Calculated properties

DFT-r2SCAN gives LuLaO3 (R-3c) a unit cell volume (hexagonal axes) of 444.4 Å³, a number of formula units Z of 6 and a volume per atom of 14.81 Å³.

DFT-r2SCAN predicts that CoIrNiW (Ama2) (remark: doubtful) has a cell volume (Z = 4) of 204.2 Å³.

vdW-DF-cx predicts that CsPdO6Br (P312) has a cell volume V (Z = 1) of 147.2 Å³.

HSE03 predicts that FeVO3 (R3c) has a cell volume (hexagonal axes, Z = 6) of 306.9 Å³ and a volume per atom of 10.23 Å³.

DFT-PBEsol predicts that ScCsTe2 (R-3m) has a cell volume (hexagonal axes) of 413.6 Å³ and a number of formula units Z of 3.

r2SCAN+SOC gives Cd2La3 (I4/mmm) a volume of the unit cell (10 atoms) of 313.5 Å³.

DFT-PBEsol gives Al2SrS4 (I422) a unit cell volume of 318.5 Å³ and a number of atoms in the cell of 14.

DFT-r2SCAN gives ScKOF2 (P4/mmm) a unit cell volume (5 atoms) of 70.60 Å³.

DFT-r2SCAN predicts that BaHg(SeO4)2 (R-3) has a cell volume (hexagonal axes) of 538.6 Å³ and a number of formula units Z of 3.

SevenNet-0 (machine-learned potential) predicts that TiCo2RuSi4 (R-3m) has a cell volume (hexagonal axes, 24 atoms) of 300.5 Å³.

DFT-r2SCAN predicts that RuTi4 (I4/m) has a volume of the unit cell (Z = 2) of 160.3 Å³.

DFT-PBEsol predicts that VLi2F6 (P-31m) has a volume of the unit cell (Z = 1) of 89.48 Å³.

DFT-r2SCAN gives SnSrF6 (R-3m) a volume of the conventional unit cell (hexagonal axes) of 329.7 Å³ and a number of formula units Z of 3.

DFT-r2SCAN gives ordered Sc0.2In0.8N (I4/m) a volume of the conventional unit cell (20 atoms) of 249.2 Å³.

OFR2 gives In4Ag2Zr (P4/mmm) a volume of the unit cell of 150.5 Å³ and a number of formula units Z of 1.

r2SCAN+rVV10 gives Pd2IrTe6 (P-31m) a unit cell volume (Z = 1) of 220.0 Å³.

MACE-MPA-0 (machine-learned potential) gives Si2N2O (Cmc21) a cell volume (20 atoms) of 243.9 Å³.

DFT-PBE predicts that cubic ScN has a unit cell volume (Z = 4) of 91.50 Å³.

DFT-r2SCAN gives AlCdGe3Si3AsSe (R3m) a unit cell volume (hexagonal axes) of 699.9 Å³ and a number of formula units Z of 3.

SevenNet-l3i5 (machine-learned potential) gives GaBiF6 (R-3) a cell volume V (hexagonal axes, Z = 3) of 393.5 Å³.

GFN1-xTB (tight binding) predicts that IrNi3Si4 (Pmc21) (remark: doubtful: it relaxed to a cell whose proportions differ from the given one's by over 8%) has a unit-cell volume (16 atoms) of 228.1 Å³.

DFT-PBEsol predicts that Hg6Cd4Se4Te5S (Pm) has a conventional cell volume (20 atoms) of 622.1 Å³.

rVV10 predicts that TiTeS (Cm) has a volume of the unit cell of 439.1 Å³ and a number of formula units Z of 6.

DFT (LDA) predicts that AuInAg (Ima2) has a cell volume V of 223.1 Å³ and a number of atoms in the cell of 12.

DFT-r2SCAN predicts that ScTe (P63/mmc) has a cell volume (8 atoms) of 204.0 Å³ and a volume per atom of 25.50 Å³.

r2SCAN+D3(BJ)-ATM predicts that TlRb2SbO4 (Imm2) has a volume of the unit cell (Z = 2) of 348.8 Å³.

EAM (force field) predicts that CuNi3 (P4/mmm) has a cell volume of 44.47 Å³ and a number of atoms in the cell of 4.

DFT-PBEsol gives AuPtLaSi2 (P4/nmm) a conventional cell volume (10 atoms) of 184.8 Å³ and a volume per atom of 18.48 Å³.

DFT-r2SCAN predicts that CsCl-type GaRh has a conventional cell volume (2 atoms) of 27.16 Å³.

DFT-r2SCAN predicts that Sn3Ba3N4 (C2/m) has a unit cell volume of 953.2 Å³ and a number of formula units Z of 4.

DFT-r2SCAN gives Pd2Te3 (P-3m1) a conventional cell volume of 236.5 Å³ and a number of atoms in the cell of 10.

vdW-DF2 gives W2BaO6 (P-31m) a volume of the unit cell of 148.3 Å³ and a number of atoms in the cell of 9.